SnSb4Se7 (P-3m1) was studied in HSE06, where its calculated band gap equals 0.29 eV.

Within EAM (force field), AlMo5 (Cmmm) is found to have a bulk modulus of 191 GPa.

Within r2SCAN, tetragonal Ba2RuO5 (P4/mmm) is found to have a log moment slope with log volume of 0.24 and a hydrostatic bulk modulus of 71.8 GPa.

Within r2SCAN+rVV10, orthorhombic Ca3AgP (Pnma) is found to have a plasma frequency of 2.26 eV, a rms Fermi velocity of 3.20 ×10⁵ m/s, a resistivity times mean free path of 33.9 ×10⁻¹⁶ Ω m², a lowest plasma frequency of 1.88 eV, a highest plasma frequency of 2.86 eV and a resistivity times mean free path along best axis of 24.7 ×10⁻¹⁶ Ω m².